Calculated properties

Q: What does DFT (r2SCAN) give for defect chalcopyrite MnGa2S4 (start: r²SCAN)?
A: The band gap of the r2SCAN run from which G0W0 starts is 2.54 eV.